| Formula | Symmetry | Case | Method | Remark | Result |
|---|---|---|---|---|---|
| wolframite-type ScTaO4 | P2/c | Ta on Sc's site | r²SCAN with HSE06 band edges | - | emission width at 300 K (hole capture at charge +1) 0.61 eV |
| S3 Se1 W2 | Pm, monoclinic | absolute temperature 300 K | r²SCAN+rVV10 | - | frequency below which heat is carried (50%) 77 cm-1; frequency below which heat is carried (90%) 124 cm-1 |
| Sr2Cu3GaSn4 | P-4m2 | - | r²SCAN | - | resistivity times mean free path along worst axis 35.5 ×10⁻¹⁶ Ω m² |
| Al3 In1 P4 | P-43m, cubic | phosphorus-on-indium antisite defect (P_In) | r²SCAN with HSE06 band edges | - | unpaired electrons (charge +2) 0.00; unpaired electrons (charge +1) 1; unpaired electrons (charge 0) 0.00; unpaired electrons (charge -1) 1 |
| B2 RhAl | Pm-3m | -2% uniaxial strain along [110] | PBEsol+DMFT | - | largest lasting moment of a d shell in the paramagnet 0.000 μB; largest instantaneous moment of a d shell 1.119 μB; mass enhancement of the quasiparticles 1.072 |
| Cl8 Rb2 Tl1 U1 | P2/m, monoclinic | - | r²SCAN+U | - | electrons per atom (filled shells, Rb 4p) 6.0; band centre from the valence band top (filled shells, Rb 4p) -9.88 eV; electrons per atom (filled shells, Tl 6s) 2.0; band centre from the valence band top (filled shells, Tl 6s) -3.51 eV; electrons per atom (filled shells, Tl 6p) 0.6; electrons per atom (filled shells, U 6d) 2.4 |
| sodium iron trifluoride (NaFeF3) | Cmcm, orthorhombic | - | r²SCAN-L | - | net magnetic moment 0.80 μB per atom |
| MgCuAu6 | P4/mmm | - | r²SCAN | - | states at Fermi level with spin-orbit coupling 0.32 per eV per atom |
| Al1 Ca2 Ga1 O5 | Cmc21, orthorhombic | - | r²SCAN | - | hole mass (along c) 1.6 m_e; hole mass (along a) 6.8 m_e; hole mass (along b) 9.3 m_e |
| La3Zn2N3 | I4/mmm | - | r²SCAN | - | ratio of the second-greatest to the greatest of the three principal plasma energies 1; share of sunlight that a flat surface absorbs 60 %; transmittance of daylight through a film 10 nm thick 52 %; plasmonic quality −ε1/ε2 at 633 nm 0.00; reflectance at 633 nm 37 %; contrast of the reflectance between polarisations at 633 nm 11 points |
| neptunium tetrachloride (NpCl4) | I41/amd, tetragonal | - | r²SCAN+rVV10 | - | electron mass (in the ab plane) 6.2 m_e; electron mass (along c) 40 m_e |
| NaSmP2S6 | P21/c | - | B3LYP | 4f levels left out | calculated band gap 4.03 eV |
| BaMg2Ge2 | P4/nmm | - | r²SCAN | - | unscreened plasma energy of free electrons 4.37 eV; least unscreened plasma energy over polarisations 0.68 eV; lowest plasmon 11.78 eV; sunlight absorbed by an opaque piece 50 %; daylight through a 10 nm film 32 %; width of hyperbolic range 1.12 eV |
| PdSbTe4 | P2/m | - | r²SCAN+rVV10 | - | elastic constant (C46) -10.4 GPa |
| At1 Fe1 O6 Ra1 | P312, trigonal | - | r²SCAN+U shifted to the HSE06 gap | - | refractive index at 589 nm (across c) 2.18; refractive index at 589 nm (along c) 2.02 |
| Ag2MoO4(111) on a XeF4(100) substrate | - | - | r²SCAN+rVV10 with HSE06 band edges | - | valence offset (film less substrate) 2.34 eV; conduction offset (film less substrate) 1.19 eV |
| Ge2 Ir2 La1 | P4/nmm, tetragonal | - | r²SCAN | - | bulk modulus 162 GPa |
| As1 Be1 Ge1 P1 | I212121, orthorhombic | - | GGA-PBEsol | doubtful | static dielectric constant 13.0 |
| Sc2Pd5Pt | Pbam | - | r²SCAN | - | mean interband ε2 from 800 to 2500 nm 12 |
| SnGe2O6 | Ima2 | - | MACE-MPA-0 (machine-learned potential) | - | lowest optical phonon at the zone centre (negative if imaginary) -62.16 cm⁻¹ |
| Co2 In1 Th2 | P4/mbm, tetragonal | (201) surface | RPBE | - | adsorption energy of whole N2 in RPBE -0.53 eV |
| Fe1 Np1 O6 Ra2 | I4/mmm, tetragonal | - | r²SCAN+U | - | net magnetic moment 0.50 μB per atom |
| Mg1 S4 Si1 Tl2 | I-42m, tetragonal | - | HSE | - | calculated least direct gap 1.55 eV; calculated band gap with spin-orbit coupling 1.23 eV; calculated least direct gap with spin-orbit coupling 1.34 eV |
| Ba3 Br4 I4 Sr1 | Pm, monoclinic | - | r²SCAN | - | hole mass (harmonic mean over directions) 0.914 m_e; highest zone-centre vibration of the computed cell 125.5 cm⁻¹; energy of mixing from BaIBr and SrIBr in the Pnma structure 3.504 meV/atom |